DFT results

r²SCAN+U gives Ni₂Mo₃O₈ in P6₃mc, No. 186 a net magnetization of 0.31 μB/atom. DFT-r2SCAN predicts that WMo₂Fe in Cmmm, No. 65 has an electron occupation of the 5d subshell per tungsten atom of 4.9, a W 5d-band center vs. E_F (occupied states) of -3.17 eV, an electron occupation of the 4d subshell per molybdenum atom of 5.3, a Mo 4d-band center vs. E_F (occupied states) of -2.88 eV, an electron occupation of the 3d subshell per iron atom of 6.6 and a Fe 3d-band center vs. E_F (occupied states) of -2.81 eV. DFT-HSE06 predicts that F on Te's site in TlBiTe2 in R-3m (remark: further charges may be stable) has a (3-/1+) transition level above the valence band of 0.65 eV and a (3-/1+) transition level below the conduction band of 0.01 eV. DFT-r2SCAN predicts that La₂YAl₂ in Immm, No. 71 has a ΔH_f of -0.35 eV atom⁻¹. DFT-r2SCAN predicts that Yb3InC in Pm-3m has a plasma energy of 2.70 eV, a root mean square (RMS) electron velocity on the Fermi surface of 1.66 ×10⁵ m/s and a spin polarisation of the current of -1 %. DFT (LDA) predicts that Nb3Al5As in C2 has an average DOS within approximately ±0.2 eV of the Fermi level of 0.371 states/eV per atom. r²SCAN+rVV10 gives NiGe(001) (Pnma)/MoSe₂(0001) (P6₃/mmc) (remark: this method failed a lab check: work of separation) an ideal work of separation (W_sep) of 0.47 J/m^2. DFT-r2SCAN gives Ga₂Sc₃N₅ in C2/m, No. 12 ((010) biaxial strain, ε = +3%) a d_max from Sc to its first coordination shell of 2.328 Å and an ε_zz (z normal to the (010) plane) of -2.151 %. DFT-r2SCAN predicts that Ni₅RuPt₄ in P4/mmm, No. 123 has a Ni 3d PDOS at E_F (states/eV/Ni atom) of 1.07, a Ru 4d PDOS at E_F (states/eV/Ru atom) of 1.18 and a Pt 5d PDOS at E_F (states/eV/Pt atom) of 0.53. DFT-r2SCAN gives YbCoGa₅ in P4/mmm, No. 123 an Yb c-axis RMS displacement at 298 K of 0.067 Å, an rms vibrational amplitude of ytterbium in a direction perpendicular to c at 298 K of 0.065 Å, a Co c-axis RMS displacement at 298 K of 0.076 Å, an rms vibrational amplitude of cobalt in a direction perpendicular to c at 298 K of 0.068 Å, a Ga c-axis RMS displacement at 298 K of 0.085 Å and an rms vibrational amplitude of gallium in a direction perpendicular to c at 298 K of 0.091 Å. r²SCAN+rVV10 gives Ag₃Hg₂In₃Te₈ in P4̄, No. 81 (temp. 300 K) a cubic force at classical thermal amplitudes (% of harmonic) of 24 and a percentage of the inverse lifetime of heat-carrying phonons due to four-phonon collisions of 37. DFT-HSE06 gives KInSb₄ in Fdd2, No. 43 a computed lowest direct bandgap of 0.90 eV. DFT-r2SCAN gives Li₂CuSiS₄ in Pmn2₁, No. 31 an electron band mass of 9.40 m₀. DFT-r2SCAN predicts that ScTaRu2 in P4/mmm has a density of states at the Fermi level with spin-orbit coupling of 0.17 per eV per atom and a cohesive energy with SOC of 6.61 eV atom⁻¹. r²SCAN+rVV10 and r²SCAN predicts that BaGa2Se4 in I422 (remark: signs depend on the cell's orientation) has a piezoelectric coefficient e14 of -0.13 C/m2. DFT-r2SCAN gives YF₃ in P6₃/m, No. 176 a single-crystal elastic constant C11 of 101 GPa, a single-crystal elastic constant C12 of 54.6 GPa, a single-crystal elastic constant C13 of 52.4 GPa, a single-crystal elastic constant C33 of 186 GPa and a single-crystal elastic constant C44 of 53.9 GPa. r²SCAN with HSE06 band edges gives Pb incorporated on the Bi sublattice (Pb_Bi) in Bi₂Si₂O₇ in C2/m, No. 12 a (0/1+) donor level above the valence band of 0.84 eV, a (0/1+) donor level below the conduction band of 2.64 eV, a (1-/0) acceptor level above the valence band of 0.95 eV and a (1-/0) acceptor level below the conduction band of 2.53 eV. DFT-r2SCAN gives MnB₃ in R3̄m, No. 166 an average volume per atom of 7.9 Å³/atom. r²SCAN+U predicts that inverse weberite ZnFeF₅·2H₂O has a ΔH_f of -1.93 eV atom⁻¹. DFT-r2SCAN gives Ba₂Pd₁₇ in R3̄m, No. 166 a N(E_F) of 1.21 per eV per atom. DFT-r2SCAN gives KBaBP₂O₈ in Cc, No. 9 an average K Bader charge of 0.89 e, an average Ba Bader charge of 1.71 e, an average B Bader charge of 2.47 e, an average P Bader charge of 3.87 e and an average O Bader charge of -1.60 e. r²SCAN + SOC gives Li₅MnBr₈ in Cmmm, No. 65 a magnetic anisotropy constant K of 0.22 MJ/m³ and a magneto-crystalline anisotropy energy E_MCA of 0.45 meV per magnetic atom. r²SCAN+rVV10 predicts that SrGe₂F₆ in C2/m, No. 12 has an electron band mass of 0.86 m₀. DFT-r2SCAN gives Au₃InSb₂ in I4/mmm, No. 139 a spectral width of the hyperbolic regime of 0.00 eV and an absorptive part ε_2 of the interband dielectric function averaged from 800 to 2500 nm of 48. r²SCAN+U and HSE06 predicts that Cs2VF6 in Cmcm has a static dielectric constant ε_0 of 7.0. DFT-PBEsol gives Hf₂TiMo₉ in Immm, No. 71 a ΔH_f of -0.09 eV atom⁻¹. DFT-r2SCAN gives ScPd₅Cu₂ in Pbam, No. 55 a color coordinate L* of 81, an a* value of 2, a CIE 1976 b* coordinate of 2 and a chroma C* of 3. WC predicts that BaCa2Sn in Cmcm has an average DOS within approximately ±0.2 eV of the Fermi level of 0.568 states/eV per atom. DFT-r2SCAN predicts that Sr₃Hf₂O₇ in Ccce, No. 68 has an electric field gradient V_zz at Hf of 1.21 ×10²¹ V/m², a hafnium electric field gradient (EFG) asymmetry parameter of 0.04, a magnitude of the Hf quadrupole coupling constant of 98.3 MHz and a highest NQR transition frequency for Hf of 21.1 MHz. DFT-r2SCAN predicts that Ta4W3Ru in Pmmm has an average Ta Bader charge of 0.84 e, an average W Bader charge of -0.70 e and an average Ru Bader charge of -1.27 e. DFT-r2SCAN predicts that NiRuRh₂ in P4/mmm, No. 123 has a G-modulus of 156 GPa, an elastic modulus (E) of 392 GPa, a Poisson coefficient of 0.26, a ρ_calc of 11.7 g cm⁻³, a B of 268 GPa and a universal anisotropy factor A_U of 0.31. r²SCAN+U gives BaMo₂O₂(P₂O₇)₂ in P2₁/c, No. 14 (temp. 300 K) a volumetric heat capacity at constant volume of 2.03 MJ/(m³ K).